{"formula": "FePt4Ni4", "sg": "I4/mmm", "xc": "EAM (force field)", "lowest optical phonon at the zone centre (negative if imaginary) [cm⁻¹]": 88.99}
{"formula": "lanthanum lutetium oxide(121)", "sg": "Pnma", "xc": "r2SCAN meta-GGA", "surface energy [J/m²]": 1.20}
{"formula": "Hg4CdSe5", "sg": "I-4m2", "xc": "r2SCAN+rVV10", "permittivity at 633 nm (ε1)": 9.7, "permittivity at 633 nm (ε2)": 4.5}
{"formula": "cubic TaC(100)/cubic GeTe(100) interface", "xc": "r2SCAN+rVV10", "shortest distance across [Å]": 2.09, "interface dipole [eV]": -0.54}
{"formula": "RbNa2NpO5", "sg": "Immm", "xc": "HSE06 hybrid DFT", "computed least direct gap [eV]": 3.17, "computed band gap with spin-orbit coupling [eV]": 2.60, "computed least direct gap with spin-orbit coupling [eV]": 2.76}
{"formula": "Sr2Ge3O8", "sg": "C2/m", "case": "lithium incorporated on the strontium sublattice", "xc": "r2SCAN with HSE06 band edges", "emission width at 300 K (electron capture at charge 0) [eV]": 0.72}
{"formula": "BaAuAl6", "sg": "P4/mmm", "xc": "r2SCAN meta-GGA", "states at Fermi level with spin-orbit coupling [per eV per atom]": 0.24}
{"formula": "γ-manganese tetraphosphide(110)", "case": "P-terminated, with P, P, P and MnP2 beneath", "xc": "r2SCAN meta-GGA", "work function [eV]": 5.25}
{"formula": "La3CeCu2O8", "sg": "Amm2", "xc": "GGA-PBEsol", "largest spin moment on one atom [μB]": 0.069}
{"formula": "Zn2Fe3CrO8", "sg": "R-3m", "case": "for T = 600 K", "xc": "r2SCAN+U", "lattice thermal conductivity [W/(m K)]": 9.8, "isotopically pure lattice thermal conductivity [W/(m K)]": 9.9, "lattice thermal conductivity in 100 nm grains [W/(m K)]": 5.6, "lattice thermal diffusivity [mm²/s]": 2.7, "isochoric heat capacity [MJ/(m³ K)]": 3.62, "heat capacity weighted anharmonic linewidth percent of frequency": 3.2}
{"formula": "dibarium diphosphate", "sg": "Amm2", "xc": "HSE06 hybrid DFT", "computed least direct gap [eV]": 6.35, "computed band gap with spin-orbit coupling [eV]": 6.35}
{"formula": "Li9Al4Sn5(0001)", "sg": "P-3m1", "case": "Li-terminated, with Sn beneath", "xc": "r2SCAN meta-GGA", "mean surface energy [J/m²]": 0.18, "mean tensile surface stress averaged over directions [N/m]": 1.2}
{"formula": "KAlSiO4", "sg": "I-4", "case": "+1.2% biaxial strain in the (110) plane", "xc": "r2SCAN meta-GGA", "remark": "without LO-TO splitting", "highest zone-center phonon [cm⁻¹]": 1028}
{"formula": "VW2CN2", "sg": "C2", "xc": "vdW-DF-C09", "density of states within about 0.2 eV of the Fermi level [states/eV per atom]": 0.348}
{"formula": "Ti2MoFe", "sg": "P4/mmm", "xc": "r2SCAN meta-GGA", "plasma frequency [eV]": 4.78, "rms Fermi velocity [×10⁵ m/s]": 3.50, "resistivity times mean free path [×10⁻¹⁶ Ω m²]": 8.25, "lowest plasma frequency [eV]": 2.60, "highest plasma frequency [eV]": 5.55, "resistivity times mean free path along best axis [×10⁻¹⁶ Ω m²]": 6.08}
{"formula": "Sr2AgCuF8", "sg": "P-1", "xc": "r2SCAN meta-GGA", "electron effective mass [electron masses]": 23.00}
{"formula": "BaCr2P2", "sg": "I4/mmm", "xc": "r2SCAN meta-GGA", "quadrupole coupling size (Cr) [MHz]": 9.92, "highest NQR line (Cr) [MHz]": 4.96, "field gradient Vzz (P) [×10²¹ V/m²]": 1.98, "field gradient's asymmetry (P)": 0.00}
{"formula": "RuIrSe4", "sg": "P-3m1", "xc": "r2SCAN+rVV10", "volume [Å³ per atom]": 21.3}
{"formula": "BaSr2Ca2F10", "sg": "I4/mmm", "xc": "r2SCAN meta-GGA", "hole mass (in the ab plane) [m_e]": 15, "hole mass (along c) [m_e]": 10}
{"formula": "Ti4As3", "sg": "I-43d", "xc": "r2SCAN meta-GGA", "formation energy [eV per atom]": -0.99}
{"formula": "tetragonal CuInS2(110)/tetragonal MgAs4(100) interface", "xc": "r2SCAN+rVV10", "work of separation [J/m²]": 0.719, "shortest distance across [Å]": 2.36, "interface dipole [eV]": 0.510}
{"formula": "YSc2Cu2Ga2", "sg": "R-3m", "xc": "r2SCAN meta-GGA", "plasma frequency [eV]": 2.18, "rms Fermi velocity [×10⁵ m/s]": 3.36, "resistivity times mean free path [×10⁻¹⁶ Ω m²]": 36.6, "lowest plasma frequency [eV]": 1.84, "highest plasma frequency [eV]": 2.34, "resistivity times mean free path along best axis [×10⁻¹⁶ Ω m²]": 31.8}
{"formula": "TiCoAl", "sg": "P-62m", "xc": "rMS-RPBEl", "magnetic moment [μB per atom]": 0.03}
{"formula": "Zr6InGa3", "sg": "Cmcm", "xc": "r2SCAN meta-GGA", "Neel temperature [K]": 320, "mean field temperature [K]": 390, "magnon bandwidth [meV]": 184, "fastest magnon speed [km/s]": 52}
{"formula": "Mo5B2P", "sg": "I4/mcm", "case": "(001) surface, ending in half a plane of P over 2 Mo", "xc": "r2SCAN meta-GGA", "surface energy [J/m²]": 2.35}
{"formula": "PtAgBi6", "sg": "R-3", "xc": "r2SCAN+rVV10", "interband ε2 (3 eV)": 13, "interband ε2 (5 eV)": 4.8}
{"formula": "Tl2PuO2F4", "sg": "C2/m", "xc": "r2SCAN+U", "field gradient Vzz (F) [×10²¹ V/m²]": 4.57, "field gradient's asymmetry (F)": 0.70}
{"formula": "La13Gd3O24", "sg": "C2", "xc": "r2SCAN and HSE06", "highest polar longitudinal frequency [cm-1]": 561}
{"formula": "Rh4InBi12", "sg": "Im-3", "xc": "r2SCAN+rVV10", "unscreened plasma energy of free electrons [eV]": 2.59, "lowest plasmon [eV]": 13.95, "plasmonic quality −ε1/ε2 at 633 nm": 0.03, "sunlight absorbed by an opaque piece [%]": 38, "daylight through a 10 nm film [%]": 13, "mean interband ε2 from 800 to 2500 nm": 41}
{"formula": "ScIn2", "sg": "Cmmm", "xc": "r2SCAN meta-GGA", "elastic constant (C44) [GPa]": 47.6, "elastic constant (C55) [GPa]": 45.0, "elastic constant (C66) [GPa]": 40.6}
{"formula": "Mg5Au2Ge", "sg": "Pbam", "xc": "r2SCAN meta-GGA", "permittivity at 633 nm (ε1)": -13, "permittivity at 633 nm (ε2)": 21}
{"formula": "Zr2InAl", "sg": "P4/mmm", "case": "-0.5% (100) biaxial strain", "xc": "PET-MAD-S 1.6 (machine-learned potential)", "lowest optical phonon at the zone centre (negative if imaginary) [cm⁻¹]": 101.8}